Simulation summary

Ba2Cl5 (Ibam, orthorhombic); GGA-PBEsol; unit cell volume: 752.5 Å³; number of atoms in the cell: 28
Li2CuO2 (Immm, orthorhombic); MACE-MPA-0 (machine-learned potential); unit cell volume: 102.4 Å³; number of formula units Z: 2